Calculated properties

According to r2SCAN, Mn2SnS4 (Cmmm) has an entropy of lattice vibrations at 50 K of 19.6 J/(mol K), an entropy of lattice vibrations at 100 K of 67.2 J/(mol K), an entropy of lattice vibrations at 200 K of 154.0 J/(mol K), an entropy of lattice vibrations at 298 K of 215.6 J/(mol K), an entropy of lattice vibrations at 600 K of 332.5 J/(mol K) and an entropy of lattice vibrations at 1000 K of 420.7 J/(mol K).
At the r2SCAN level, orthorhombic ErCoC₂ (Amm2) shows an entropy of lattice vibrations at 50 K of 6.0 J/(mol K), an entropy of lattice vibrations at 100 K of 22.4 J/(mol K), an entropy of lattice vibrations at 200 K of 54.8 J/(mol K), an entropy of lattice vibrations at 298 K of 81.2 J/(mol K), an entropy of lattice vibrations at 600 K of 138.8 J/(mol K) and an entropy of lattice vibrations at 1000 K of 186.0 J/(mol K).
According to r2SCAN, L12 Mn₃Sb has an entropy of lattice vibrations at 50 K of 13.6 J/(mol K), an entropy of lattice vibrations at 100 K of 49.2 J/(mol K), an entropy of lattice vibrations at 200 K of 105.6 J/(mol K), an entropy of lattice vibrations at 298 K of 142.8 J/(mol K), an entropy of lattice vibrations at 600 K of 210.8 J/(mol K) and an entropy of lattice vibrations at 1000 K of 261.6 J/(mol K).
According to r2SCAN, La2ZnPdO6 (P21/c) has an entropy of lattice vibrations at 50 K of 16 J/(mol K), an entropy of lattice vibrations at 100 K of 60 J/(mol K), an entropy of lattice vibrations at 200 K of 151 J/(mol K), an entropy of lattice vibrations at 298 K of 226 J/(mol K), an entropy of lattice vibrations at 600 K of 382 J/(mol K) and an entropy of lattice vibrations at 1000 K of 505 J/(mol K).